According to r2SCAN, rhombohedral NiCoO2 (R-3m) has a unit-cell volume (hexagonal axes) of 113.0 Å³ and a number of formula units Z of 3.

At the PBEsol level, Ta2Pt (I4/mcm) shows a unit cell volume of 207.5 Å³ and a number of atoms in the cell of 12.

At the r2SCAN level, Cs3AlF6 (Fm-3m) shows a unit cell volume of 795.2 Å³, a number of formula units Z of 4 and a volume per atom of 19.88 Å³.

According to MEAM (force field), orthorhombic Pd5Al3 (Pbam) has a volume of the unit cell of 216.7 Å³, a number of atoms in the cell of 16 and a volume per atom of 13.54 Å³.

According to PBE+D3(BJ), trigonal V2Pt2SSe7 (P3m1) has a cell volume of 236.5 Å³ and a number of formula units Z of 1.

According to PBE, orthorhombic TaW (Cmmm) has a unit cell volume of 68.17 Å³ and a number of formula units Z of 2.

According to r2SCAN, orthorhombic PtCuPTe2 (Cmc21) has a cell volume of 432.1 Å³, a number of formula units Z of 4 and a volume per atom of 21.60 Å³.

According to r2SCAN+rVV10, Ba4NbBi4 (P42/nmc) has a cell volume V of 759.6 Å³ and a number of atoms in the cell of 18.

At the r2SCAN level, tetragonal GdPd5As (P4/mmm) shows a volume of the unit cell (7 atoms) of 119.6 Å³.

According to r2SCAN+rVV10, trigonal AgInS2 (P3m1) has a cell volume V (4 atoms) of 85.36 Å³.

At the r2SCAN level, hexagonal Ti6PbC5 (P63/mmc) shows a cell volume V (Z = 2) of 285.1 Å³ and a volume per atom of 11.88 Å³.

At the PBEsol level, Cd4S2SeTe (C2/m) shows a unit cell volume of 352.4 Å³ and a number of formula units Z of 2.

At the r2SCAN level, SrGa12O19 (P63mc) shows a unit cell volume of 664.3 Å³ and a number of atoms in the cell of 64.

According to LDA, hexagonal TaMoS4 (P-6m2) has a unit cell volume of 104.8 Å³ and a number of formula units Z of 1.

At the rVV10 level, trigonal GeIn3SbS7 (P3m1) shows a volume of the conventional unit cell (Z = 1) of 278.3 Å³.

At the PET-MAD-S 1.6+D3(BJ) (machine-learned potential) level, orthorhombic CH2ClI (Pna21) shows a conventional cell volume of 790.7 Å³ and a number of formula units Z of 8.

At the HSE06 level, orthorhombic Ta4N3 (Fmmm) shows a unit cell volume of 326.4 Å³, a number of atoms in the cell of 28 and a volume per atom of 11.66 Å³.

At the PET-OMat-S (machine-learned potential) level, Al2BSb3 (I-4m2) shows a cell volume V (12 atoms) of 313.1 Å³.

At the PBEsol level, orthorhombic Mo2C shows a unit cell volume (Z = 4) of 146.3 Å³.

At the r2SCAN level, Mn4GeC2As (P-6m2) shows a volume of the unit cell (8 atoms) of 91.33 Å³ and a volume per atom of 11.42 Å³.

According to r2SCAN, Th3AsN3 (P42/mnm) has a unit cell volume (Z = 4) of 582.1 Å³.

At the N12 level, rhombohedral TaIrPtAl (R3m) (remark: doubtful: it relaxed to a cell whose proportions differ from the given one's by over 8%) shows a unit-cell volume (hexagonal axes, 12 atoms) of 186.0 Å³.

At the r2SCANh level, chalcopyrite InAlAs2 shows a cell volume of 404.0 Å³ and a number of formula units Z of 4.

According to HSE06, monoclinic Mg3ZnCd2Cl6 (C2/m) has a unit cell volume (Z = 2) of 722.1 Å³.

At the SevenNet-l3i5 (machine-learned potential) level, rhombohedral ScLuBiAlO6 (R3) shows a cell volume (hexagonal axes) of 371.8 Å³ and a number of atoms in the cell of 30.

According to HSE12s+SOC, NbCoGe (P63mc) has a cell volume (6 atoms) of 84.70 Å³.

According to HSE06, FeSi-type OsSi has a unit cell volume (Z = 4) of 106.5 Å³ and a volume per atom of 13.31 Å³.

According to r2SCAN, Sr2TiRuO6 (P4/mmm) has a unit-cell volume (Z = 1) of 120.4 Å³.

At the PBEsol level, tetragonal MgBeSn2P4 (I-4) shows a unit cell volume of 352.3 Å³ and a number of formula units Z of 2.

At the PET-MAD-S 1.6 (machine-learned potential) level, tetragonal W5Mo2 (I4/mmm) shows a volume of the conventional unit cell of 222.8 Å³, a number of formula units Z of 2 and a volume per atom of 15.91 Å³.

At the r2SCAN level, tetragonal LiCuAl4 (I4/mmm) shows a volume of the unit cell of 361.0 Å³ and a number of atoms in the cell of 24.

According to r2SCAN, triclinic La22YThOTe46 (P1) has a volume of the unit cell of 2329 Å³, a number of formula units Z of 1 and a volume per atom of 32.80 Å³.